First-principles data

formula & symmetry & functional & calculated least direct gap [eV] \\
\hline
Ca3AsN & Pnma & HSE06 & 1.68 \\
SrHgO2 & R-3m & HSE06 & 4.20 \\